Calculated properties

crystal; space group; case; functional; remark; result
C2N2; Pbca, no. 61; +2% (001) biaxial strain, out-of-plane dimension fixed; HSE06+D3; -; calculated band gap 6.3 eV
K2NaTlAs2; Ibam, no. 72; -; r²SCAN+rVV10; -; "mean Bader basin volume (K) 24.2 Å³; mean Bader basin volume (Na) 10.0 Å³; mean Bader basin volume (Tl) 26.6 Å³; mean Bader basin volume (As) 45.7 Å³"
Sr2Cu15Ga2; R-3m, no. 166; -; r2SCAN; -; "quadrupole coupling size (Ga) 12.1 MHz; highest NQR line (Ga) 6.05 MHz"
ScSbSe; P4/nmm; -; HSE06; -; density of states within about 0.2 eV of the Fermi level 0.350 states/eV per atom
CrTaO4; P2/c, no. 13; -; r²SCAN+U; -; "mean Bader basin volume (Cr) 7.7 Å³; mean Bader basin volume (Ta) 9.0 Å³; mean Bader basin volume (O) 11.8 Å³"
77SnO2·14WO3·9GeO2 glass; -; -; r2SCAN; a learned potential made the glass; static dielectric constant 13.791
RuC4O4; Ibam, no. 72; -; r²SCAN and r²SCAN+rVV10; -; static dielectric constant 6
TaNiRuPt; Pmmm, no. 47; -; r2SCAN; -; "nearest neighbours (Ni–Pt) 2.65 Å; nearest neighbours (Ta–Ru) 2.65 Å"
Fr3KBrCl3; Amm2, no. 38; -; r²SCAN+rVV10; -; median energy of the optical transitions 10.69 eV
WMo; Imma; -; r2SCAN; metallic, and in good metals electrons carry most of the heat; "bulk over shear modulus 2.06; longitudinal sound speed 5.76 km/s; transverse sound speed 3.13 km/s; mean sound speed 3.49 km/s; Debye temperature 414 K; minimum lattice thermal conductivity 1.1 W/(m K)"
CaMnPH; P4/nmm; -; r2SCAN; -; electron effective mass 1.50 electron masses
Rb6AlSb3; P21/m, no. 11; -; DD-r²SCANH with spin-orbit coupling; -; excess of the least direct gap over the band gap by DD-r2SCANH 0.13 eV
Mn3RhIr12; P4/mmm, no. 123; -; r2SCAN; -; "shear modulus 181 GPa; Young's modulus 452 GPa; Poisson ratio 0.25; density 19.1 g/cm³; hydrostatic bulk modulus 301 GPa; universal anisotropy index 0.36"
CaYInBr6; P-31c, no. 163; -; r²SCAN+SOC; -; r2SCAN gap with the coupling 3.16 eV
LiPdAl2; Fm-3m, no. 225; -; r2SCAN; -; states at the Fermi level 0.22 per eV per atom
Y2NiSi3; P6/mmm; -; r2SCAN; -; "absorption of a small sphere in water (400 to 700 nm) 15 μm²/μm³; absorption of a small sphere in water (700 to 1350 nm) 5.1 μm²/μm³"